InSi5 in P4/mmm by DFT (PBEsol) → lowest Γ-point phonon frequency excluding acoustic modes (imaginary reported as negative) 42.58 cm^-1